Q: What does r²SCAN+rVV10 give for MgTlInSnS4 (I222)?
A: The cell volume is 394.9 Å³, the number of atoms in the cell is 16 and the volume per atom is 24.68 Å³.

Task: estimate the vdW-DF-cx result for TiPd2Sn (P4/mmm).
Answer: cell volume 67.66 Å³ and number of atoms in the cell 4

Task: estimate the r²SCAN+rVV10 result for Ti4Sb2S11 (P-1).
Answer: cell volume (34 atoms) 797.3 Å³ and volume per atom 23.45 Å³

Q: What does PBE give for VReIr6 (P-6m2)?
A: The cell volume is 114.4 Å³, the number of formula units Z is 1 and the volume per atom is 14.30 Å³.